TiIr (Cmmm, orthorhombic)
functional: PBEsol
density of states within about 0.4 eV of the Fermi energy: 0.768 states/eV per atom

SnGe8C (Cm, monoclinic)
functional: BEEF-vdW
density of states within about 0.4 eV of the Fermi energy: 0.119 states/eV per atom